Computed values

## Pt2Cu [Fd-3m]
EAM (force field) results
volume of the conventional unit cell: 349.1 Å³
number of formula units Z: 8

## RbTlZnF6 [P312]
r²SCAN results
volume of the conventional unit cell: 165.3 Å³
number of atoms in the cell: 9
volume per atom: 18.37 Å³

## V2MnAl [P42/mmc]
PET-OMat-S (machine-learned potential) results
volume of the conventional unit cell (8 atoms): 102.7 Å³

## YPt4Al4 [R-3m]
r²SCAN results
volume of the conventional unit cell (hexagonal axes, 27 atoms): 475.2 Å³

## LuMg3N3 [P63/mmc]
r²SCAN results
volume of the conventional unit cell: 177.9 Å³
number of atoms in the cell: 14
volume per atom: 12.71 Å³

## LiAgNpO5 [C2/c]
r²SCAN results
volume of the conventional unit cell: 441.6 Å³
number of atoms in the cell: 32

## PbHg3SeTe3 [P4/mmm]
GGA-PBEsol results
volume of the conventional unit cell (Z = 1): 220.7 Å³

## V2Mn [I4/mmm]
GGA-PBEsol results
volume of the conventional unit cell: 71.23 Å³
number of atoms in the cell: 6

## Mg2YCP [P4mm]
SCAN results
volume of the conventional unit cell: 91.23 Å³
number of formula units Z: 1

## Cs2Nd2(SeO3)(TeO3)I4 [P21/m]
HSE results
volume of the conventional unit cell (Z = 2): 1036 Å³
volume per atom: 32.38 Å³

## Zn2CoO4 [P4122]
r2SCAN+U results
volume of the conventional unit cell (Z = 4): 282.2 Å³
volume per atom: 10.08 Å³

## RuAl2 [Cmcm]
r2SCAN+SOC results
volume of the conventional unit cell: 165.0 Å³
number of atoms in the cell: 12